First-principles data

At the HSE12 level, Cu3AsSe2S2 (space group Cmm2) shows a unit cell volume (16 atoms) of 318.7 Å³. According to MACE-MPA-0 (machine-learned potential), Ti6WCo5 (space group Immm) has a unit cell volume of 328.5 Å³ and a number of atoms in the cell of 24. At the DFT (PBEsol) level, rock salt TbTe shows a unit cell volume of 225.5 Å³ and a number of atoms in the cell of 8. According to DFT-LDA, Ge3Si3N8 (space group P-6) has a unit cell volume (14 atoms) of 156.5 Å³ and a volume per atom of 11.18 Å³. According to hybrid DFT (HSE06), ordered In0.6Al0.4P0.4Sb0.6 (space group R3m) has a unit cell volume (hexagonal axes, 30 atoms) of 863.1 Å³. At the DFT (r2SCAN) level, ZrTcP (space group Pnma) shows a unit cell volume of 187.4 Å³, a number of formula units Z of 4 and a volume per atom of 15.62 Å³. According to PBE+D3(BJ), Bi2IBr (space group C2/m) has a unit cell volume of 598.3 Å³ and a number of atoms in the cell of 16. According to DFT (r2SCAN), RbPtAs (space group Cmcm) has a unit cell volume of 290.0 Å³, a number of atoms in the cell of 12 and a volume per atom of 24.17 Å³.